First-principles data

According to r2SCAN+rVV10, Ni3BiN (space group I-4m2, #119) has a D_calc of 8.58 g/cc, an energy relative to the most stable decomposition products of 190 meV per atom, an energy of cohesion of 4.23 eV/atom and a D(EF) of 0.58 per eV per atom.

According to DFT-r2SCAN, cubic titanium monocarbide has a D_calc of 4.91 g/cc, an energy of cohesion of 7.13 eV/atom and a D(EF) of 0.124 per eV per atom. Measurements on TiC (Fm-3m) find a density of 4.9 g/cm³ (whisker) and a cohesive energy of 328 kcal/mol.

According to r2SCAN+rVV10, Ge14In18Se68 glass (remark: a learned potential made the glass) has a material density of 4.775 g/cc, a Young's modulus E of 21.381 GPa, a mean coordination of 2.983, a mean bond distance of 2.540 Å and an energy of formation of -0.323 eV/atom.

At the DFT-r2SCAN level, Sc2Zn16Ge (space group R3m) shows a D_calc of 6.97 g/cc, an energy relative to the most stable decomposition products of 26 meV per atom, an energy of cohesion of 2.05 eV/atom and a D(EF) of 0.27 per eV per atom.

According to DFT-r2SCAN, Li6Cl2IBr3 (space group P1) has a D_calc of 2.697 g/cc, an average nearest-neighbor distance of 2.445 Å, a cell length a of 7.094 Å, a cell length b of 7.100 Å, a lattice parameter c of 7.137 Å and a mean interatomic distance between iodine and its 4 nearest neighbouring atoms of 2.733 Å.

At the DFT-r2SCAN level, Sr2Cu3As4 (space group P-4m2, #115) shows a D_calc of 6.09 g/cc.

At the DFT-r2SCAN level, NaBa2N (space group R3m, #160) shows a D_calc of 3.53 g/cc, an energy relative to the most stable decomposition products of 11 meV per atom, an energy of cohesion of 2.92 eV/atom and a D(EF) of 0.51 per eV per atom.

According to r2SCAN+U, manganotapiolite (manganese(II) tantalate) has a D_calc of 8.00 g/cc and an energy relative to the most stable decomposition products of 10 meV per atom. Experiment gives MnTa2O6 (tantalite, Pbcn) a density of 8.1 g/cm³.

At the r2SCAN+U level, NaNi3O6 (space group C2/m) shows a D_calc of 4.27 g/cc and an energy relative to the most stable decomposition products of 21 meV per atom.

According to DFT-r2SCAN, Y16Si11Te (space group P-4, #81) has a D_calc of 4.49 g/cc, an energy relative to the most stable decomposition products of 30 meV per atom, an energy of cohesion of 5.13 eV/atom and a D(EF) of 0.67 per eV per atom.

At the DFT-r2SCAN level, LiBe2AlO4 (space group I-4, #82) shows a D_calc of 2.96 g/cc, an energy relative to the most stable decomposition products of 72 meV per atom and an energy of cohesion of 5.92 eV/atom.

At the r2SCAN+rVV10 level, amorphous Hf78Sc22 oxide (remark: a learned potential made the glass) shows a material density of 8.35 g/cc.

According to DFT-r2SCAN, SrLu2Se4 (space group Fd-3m, #227) has a D_calc of 5.772 g/cc, an average nearest-neighbor distance of 2.845 Å, a cell length a of 12.01 Å and a mean bond length between the Se site and its 4 nearest neighbours of 2.854 Å. Measurements on SrLu2Se4 (CaFe2O4 type, Pnma) find a density of 6.74 g/cm³ (X-ray density).

According to DFT-r2SCAN, cubic dititanium carbide (NM calculation) has a D_calc of 4.47 g/cc, an energy of cohesion of 6.41 eV/atom and a D(EF) of 0.376 per eV per atom.

At the r2SCAN+rVV10 level, Ca2Hf2OF12 (space group Cm) shows a D_calc of 3.72 g/cc, an energy relative to the most stable decomposition products of 222 meV per atom and an energy of cohesion of 5.59 eV/atom.

According to r2SCAN+rVV10, SrNi4Bi12 (space group Im-3) has a D_calc of 10.50 g/cc, an energy of cohesion of 3.16 eV/atom and a D(EF) of 0.52 per eV per atom.

According to r2SCAN+rVV10, CoSi2Bi (space group P21/c) has a D_calc of 7.52 g/cc, an energy relative to the most stable decomposition products of 52 meV per atom, an energy of cohesion of 4.55 eV/atom and a D(EF) of 0.35 per eV per atom.

At the HSE06+D3 level, Al2S2IBr (space group P1, #1) shows a D_calc of 2.994 g/cc, an average nearest-neighbor distance of 2.310 Å and an average distance from I to the nearest atom of 2.458 Å.

According to DFT-r2SCAN, Er4Pt3Ga (space group Pmm2) has a D_calc of 12.73 g/cc, an energy relative to the most stable decomposition products of 13 meV per atom and a D(EF) of 0.60 per eV per atom.

According to DFT-PBEsol, Li2MnCl4 (space group Cmmm, #65) has a D_calc of 2.618 g/cc, an average nearest-neighbor distance of 2.511 Å, a cell length a of 7.215 Å, a cell length b of 10.26 Å, a lattice parameter c of 3.608 Å and a mean interatomic distance between chlorine and its 4 nearest neighbouring atoms of 2.535 Å.

At the DFT-r2SCAN level, TaPd2Ge3 (space group Pnma, #62) shows a D_calc of 10.23 g/cc, an energy relative to the most stable decomposition products of 99 meV per atom, an energy of cohesion of 4.92 eV/atom and a D(EF) of 0.16 per eV per atom.

According to a learned potential, amorphous Al62Si31Ta7 oxide has a mass density ρm of 3.077 g/cc, a number density of atoms of 76.853 atoms/nm³ and an average cation coordination of 4.333.

According to r2SCAN+U, CaCoF5 (space group C2/c) has a D_calc of 3.24 g/cc and an energy relative to the most stable decomposition products of -12 meV per atom.

According to DFT-r2SCAN, Hg-1201 (Ba2CuHgO4) (space group P4/mmm, #123) has a D_calc of 6.87 g/cc, an energy relative to the most stable decomposition products of -6 meV per atom and an energy of cohesion of 4.30 eV/atom.